Simulation summary

r2SCAN+rVV10 predicts that Na2ZnBr4 (Pnma) has a √⟨u²⟩ per Cartesian component for Na at 0 K of 0.078 Å, a √⟨u²⟩ per Cartesian component for Zn at 0 K of 0.054 Å and a √⟨u²⟩ per Cartesian component for Br at 0 K of 0.056 Å.

DFT-r2SCAN predicts that Ba₂Mg₂B₂TeO₁₀ (Cmce, orthorhombic) has a √⟨u²⟩ per Cartesian component for Ba at 0 K of 0.036 Å, a √⟨u²⟩ per Cartesian component for Mg at 0 K of 0.052 Å, a √⟨u²⟩ per Cartesian component for B at 0 K of 0.051 Å, a √⟨u²⟩ per Cartesian component for Te at 0 K of 0.029 Å and a √⟨u²⟩ per Cartesian component for O at 0 K of 0.058 Å.

r2SCAN+rVV10 gives HgCdS₂ (I-42d, tetragonal) a √⟨u²⟩ per Cartesian component for Hg at 0 K of 0.049 Å, a √⟨u²⟩ per Cartesian component for Cd at 0 K of 0.048 Å and a √⟨u²⟩ per Cartesian component for S at 0 K of 0.054 Å.

r2SCAN+U gives CoPdF₆ (R-3, rhombohedral) a √⟨u²⟩ per Cartesian component for Co at 0 K of 0.041 Å, a √⟨u²⟩ per Cartesian component for Pd at 0 K of 0.033 Å and a √⟨u²⟩ per Cartesian component for F at 0 K of 0.062 Å.

DFT-r2SCAN gives Ba₃Si₄P₆ (P2₁/m, monoclinic) a √⟨u²⟩ per Cartesian component for Ba at 0 K of 0.043 Å, a √⟨u²⟩ per Cartesian component for Si at 0 K of 0.049 Å and a √⟨u²⟩ per Cartesian component for P at 0 K of 0.053 Å.

DFT-r2SCAN gives cubic YOF (F-43m) a √⟨u²⟩ per Cartesian component for Y at 0 K of 0.034 Å, a √⟨u²⟩ per Cartesian component for O at 0 K of 0.055 Å and a √⟨u²⟩ per Cartesian component for F at 0 K of 0.055 Å.

DFT-r2SCAN gives In2BP3O12 (P63/m) a √⟨u²⟩ per Cartesian component for In at 0 K of 0.035 Å, a √⟨u²⟩ per Cartesian component for B at 0 K of 0.052 Å, a √⟨u²⟩ per Cartesian component for P at 0 K of 0.040 Å and a √⟨u²⟩ per Cartesian component for O at 0 K of 0.060 Å.

DFT-r2SCAN predicts that NaC₂O₂ (P2₁/c, monoclinic) has a √⟨u²⟩ per Cartesian component for Na at 0 K of 0.069 Å, a √⟨u²⟩ per Cartesian component for C at 0 K of 0.058 Å and a √⟨u²⟩ per Cartesian component for O at 0 K of 0.070 Å.

DFT-r2SCAN gives SrSnSiO₅ (C2/c, monoclinic) a √⟨u²⟩ per Cartesian component for Sr at 0 K of 0.045 Å, a √⟨u²⟩ per Cartesian component for Sn at 0 K of 0.030 Å, a √⟨u²⟩ per Cartesian component for Si at 0 K of 0.040 Å and a √⟨u²⟩ per Cartesian component for O at 0 K of 0.056 Å.

DFT-r2SCAN predicts that ussingite (Na₂AlSi₃O₈(OH)) has a √⟨u²⟩ per Cartesian component for Na at 0 K of 0.069 Å, a √⟨u²⟩ per Cartesian component for Al at 0 K of 0.045 Å, a √⟨u²⟩ per Cartesian component for H at 0 K of 0.121 Å, a √⟨u²⟩ per Cartesian component for Si at 0 K of 0.043 Å and a √⟨u²⟩ per Cartesian component for O at 0 K of 0.061 Å.

r2SCAN+rVV10 gives RbEuSiS₄ (P2₁2₁2₁, orthorhombic) a √⟨u²⟩ per Cartesian component for Rb at 0 K of 0.058 Å, a √⟨u²⟩ per Cartesian component for Eu at 0 K of 0.039 Å, a √⟨u²⟩ per Cartesian component for Si at 0 K of 0.050 Å and a √⟨u²⟩ per Cartesian component for S at 0 K of 0.057 Å.

DFT-r2SCAN gives SnTa₃S₆ (P6₃/mcm, hexagonal) a √⟨u²⟩ per Cartesian component for Sn at 0 K of 0.046 Å, a √⟨u²⟩ per Cartesian component for Ta at 0 K of 0.029 Å and a √⟨u²⟩ per Cartesian component for S at 0 K of 0.045 Å.

DFT-r2SCAN predicts that Sr₄AlRuO₈ (Cmmm, orthorhombic) has a √⟨u²⟩ per Cartesian component for Sr at 0 K of 0.038 Å, a √⟨u²⟩ per Cartesian component for Al at 0 K of 0.043 Å, a √⟨u²⟩ per Cartesian component for Ru at 0 K of 0.029 Å and a √⟨u²⟩ per Cartesian component for O at 0 K of 0.057 Å.

r2SCAN+rVV10 gives LaCuTe2 (P2/m) a √⟨u²⟩ per Cartesian component for La at 0 K of 0.038 Å, a √⟨u²⟩ per Cartesian component for Cu at 0 K of 0.053 Å and a √⟨u²⟩ per Cartesian component for Te at 0 K of 0.039 Å.

DFT-r2SCAN predicts that HfMn₆Ge₆ (P6/mmm, hexagonal) has a √⟨u²⟩ per Cartesian component for Hf at 0 K of 0.031 Å, a √⟨u²⟩ per Cartesian component for Mn at 0 K of 0.038 Å and a √⟨u²⟩ per Cartesian component for Ge at 0 K of 0.039 Å.

r2SCAN+U gives GdMn2O5 (Pbam) a √⟨u²⟩ per Cartesian component for Gd at 0 K of 0.030 Å, a √⟨u²⟩ per Cartesian component for Mn at 0 K of 0.035 Å and a √⟨u²⟩ per Cartesian component for O at 0 K of 0.052 Å.

DFT-r2SCAN gives MgPt₃(SO₄)₆ (R3, rhombohedral) a √⟨u²⟩ per Cartesian component for Mg at 0 K of 0.054 Å, a √⟨u²⟩ per Cartesian component for Pt at 0 K of 0.030 Å, a √⟨u²⟩ per Cartesian component for S at 0 K of 0.041 Å and a √⟨u²⟩ per Cartesian component for O at 0 K of 0.062 Å.

r2SCAN+rVV10 predicts that Y₂SeS₂ (Immm, orthorhombic) has a √⟨u²⟩ per Cartesian component for Y at 0 K of 0.040 Å, a √⟨u²⟩ per Cartesian component for Se at 0 K of 0.050 Å and a √⟨u²⟩ per Cartesian component for S at 0 K of 0.051 Å.

r2SCAN+U gives Sc₂TiVO₆ (R3, rhombohedral) a √⟨u²⟩ per Cartesian component for Sc at 0 K of 0.041 Å, a √⟨u²⟩ per Cartesian component for Ti at 0 K of 0.038 Å, a √⟨u²⟩ per Cartesian component for V at 0 K of 0.038 Å and a √⟨u²⟩ per Cartesian component for O at 0 K of 0.053 Å.

DFT-r2SCAN gives BaBiGaO₄ (P2₁/m, monoclinic) a √⟨u²⟩ per Cartesian component for Ba at 0 K of 0.041 Å, a √⟨u²⟩ per Cartesian component for Bi at 0 K of 0.036 Å, a √⟨u²⟩ per Cartesian component for Ga at 0 K of 0.041 Å and a √⟨u²⟩ per Cartesian component for O at 0 K of 0.067 Å.

DFT-r2SCAN predicts that hcp Sc has a √⟨u²⟩ per Cartesian component for Sc at 0 K of 0.050 Å.

DFT-r2SCAN predicts that delafossite CuScO₂ (R-3m, rhombohedral) has a √⟨u²⟩ per Cartesian component for Cu at 0 K of 0.052 Å, a √⟨u²⟩ per Cartesian component for Sc at 0 K of 0.043 Å and a √⟨u²⟩ per Cartesian component for O at 0 K of 0.053 Å.

DFT-r2SCAN predicts that zircon-type ErVO₄ has a √⟨u²⟩ per Cartesian component for Er at 0 K of 0.030 Å, a √⟨u²⟩ per Cartesian component for V at 0 K of 0.036 Å and a √⟨u²⟩ per Cartesian component for O at 0 K of 0.060 Å.

r2SCAN+rVV10 gives Na₃BaSr₂Sb₃ (Amm2, orthorhombic) a √⟨u²⟩ per Cartesian component for Na at 0 K of 0.071 Å, a √⟨u²⟩ per Cartesian component for Ba at 0 K of 0.042 Å, a √⟨u²⟩ per Cartesian component for Sr at 0 K of 0.047 Å and a √⟨u²⟩ per Cartesian component for Sb at 0 K of 0.042 Å.